According to DFT-r2SCAN, amorphous Al57Ta43 oxide (remark: a learned potential made the glass) has a zero-frequency dielectric constant of 13.106. At the r2SCAN+rVV10 level, aluminum lanthanum oxide glass (Al$_{0.85}$La$_{0.15}$O$_{1.5}$) (remark: a learned potential made the glass) shows a harmonic specific heat at 500 K of 0.778 J/g·K and a harmonic specific heat at 600 K of 0.816 J/g·K.